DFT results

PdNiAl4 in P4/mmm by PET-OMat-S (machine-learned potential) → cell volume (Z = 1) 98.07 Å³
NaScCdCl6 in P3 by DFT-HSE06 → unit cell volume 203.1 Å³, number of formula units Z 1
CuNV₃ in Pm3̄m by SOGGA11 → cell volume 61.28 Å³, number of formula units Z 1
ordered InP₀.₅As₀.₅ in Pmn2₁ by DFT-r2SCAN → cell volume V (8 atoms) 216.6 Å³
L12 Rh₃Th by revPBE → cell volume V (Z = 1) 71.28 Å³, volume per atom 17.82 Å³
2H-WTe2 in P63/mmc by DFT (LDA) → conventional cell volume (6 atoms) 143.5 Å³
O₈OsSr₄Ti in Cmmm by DFT-r2SCAN → volume of the conventional unit cell (Z = 2) 385.6 Å³
O₄SrW in Cmc2₁ by PET-OMAD-S (machine-learned potential) → conventional cell volume 320.7 Å³, number of atoms in the cell 24, volume per atom 13.36 Å³
Se₃W in P6/mmm by GFN1-xTB (tight binding) → cell volume 382.4 Å³, number of formula units Z 3
HfLu₂O₅ in P1̄ by DFT-r2SCAN → volume of the unit cell (32 atoms) 409.0 Å³
KN₃ in R3̄m by DFT-r2SCAN → conventional cell volume (hexagonal axes) 243.1 Å³, number of atoms in the cell 12, volume per atom 20.25 Å³
Zr2TiAg in P4/mmm by PET-MAD-S 1.6 (machine-learned potential) (remark: doubtful: it relaxed to a cell whose proportions differ from the given one's by over 8%) → volume of the unit cell (4 atoms) 81.45 Å³
MoO₁₀SiV₂ in P4̄ by vdW-DF-C09 → volume of the unit cell (14 atoms) 163.3 Å³
Ag₂In₃IrY₃ in P6̄2m by DFT-r2SCAN → unit cell volume (Z = 1) 203.8 Å³
In₅Nb₂ in P4/mbm by DFT-r2SCAN → volume of the unit cell (14 atoms) 303.0 Å³
Ag₃GaO₄Pd in P31m by DFT-r2SCAN → cell volume V 355.6 Å³, number of atoms in the cell 27
BiHf₂NaO₆ in Fm3̄m by DFT-PBEsol → cell volume 537.3 Å³, number of atoms in the cell 40
GaNa₃Te₄ in I4̄2m by DFT-r2SCAN → unit cell volume 600.2 Å³, number of formula units Z 2
Ba₃S₆Y₂ in I4/mmm by DFT-r2SCAN → volume of the conventional unit cell (Z = 2) 671.2 Å³
N in Immm by r2SCAN+D3(BJ) (remark: doubtful: two programs disagree under rev-vdW-DF2) → cell volume V 77.90 Å³, number of atoms in the cell 4, volume per atom 19.47 Å³
NdPb₂Pd₂ in I4/mmm by DFT-HSE06 (remark: not the ground state; doubtful: the cell isn't fully relaxed) → conventional cell volume 246.7 Å³, number of atoms in the cell 10, volume per atom 24.67 Å³
LiMnVF6 in P42nm by DFT-PBEsol → unit cell volume (Z = 2) 206.1 Å³
AlBO₃ in P2₁/c by DFT-r2SCAN → volume of the unit cell (Z = 4) 186.0 Å³
Be₃MgTe₄ in P4̄m2 by r2SCAN+rVV10 → unit cell volume 397.6 Å³, number of atoms in the cell 16, volume per atom 24.85 Å³
GeIrMnZr in F4̄3m by DFT-r2SCAN → volume of the unit cell 237.7 Å³, number of atoms in the cell 16
Cl₆LiTi₂ in C2 by r2SCAN+U+rVV10 → unit cell volume 793.1 Å³, number of formula units Z 4
MoN₃W₂ in I4/mmm by DFT-r2SCAN → conventional cell volume 123.3 Å³, number of atoms in the cell 12
Cu₄Ni₂Sb₃Sn₃ in R32 by optB86b-vdW → cell volume V (hexagonal axes) 664.2 Å³, number of atoms in the cell 36
CCrNTi in P4/mmm by MACE-MPA-0 (machine-learned potential) (remark: not the ground state) → volume of the unit cell 35.76 Å³, number of formula units Z 1
Ag in Im-3m by optB88-vdW → unit cell volume 36.44 Å³, number of atoms in the cell 2
As₂BGa₃PSb in P1 by DFT-r2SCAN → cell volume V 166.6 Å³, number of atoms in the cell 8
BaCa₄Zn in P4/mmm by DFT-r2SCAN → unit-cell volume (Z = 1) 237.4 Å³